Calculated properties

Formula, Space group, Method, EPC constant λ, Electron mean free path at room temperature [nm]
FeB-type TiSi, Pnma, r2SCAN meta-GGA, 0.120, 15.67
TiGeSi, #15, r2SCAN meta-GGA, 0.320, 10.90